Calculated properties

Calculations on MoW4V2 (space group P1, no. 1) with DFT-r2SCAN yield a density of states at the Fermi energy of 0.45 per eV per atom.

With DFT-r2SCAN, we obtain for InPd3Sb2 (space group Cmcm, no. 63) a density of states at the Fermi energy of 0.39 per eV per atom.

Calculations on CePuMg2Hg4 (space group R-3m) with DFT-r2SCAN yield a density of states at the Fermi energy of 0.67 per eV per atom.

With r2SCAN+rVV10, we obtain for Sr3Bi4 (space group Cmcm) a density of states at the Fermi energy of 0.27 per eV per atom.

With DFT-r2SCAN, we obtain for Al2NbZr2 (space group P4/mbm, no. 127) a density of states at the Fermi energy of 0.79 per eV per atom.

Calculations on Au6Pd5Mg (space group Cmmm, no. 65) with DFT-r2SCAN yield a density of states at the Fermi energy of 0.36 per eV per atom.

With DFT-r2SCAN, we obtain for Al4ZrSc3 (space group Pmma, no. 51) a density of states at the Fermi energy of 0.56 per eV per atom.

With DFT-r2SCAN, we obtain for SnHfNi2 (space group P63/mmc, no. 194) a density of states at the Fermi energy of 0.71 per eV per atom.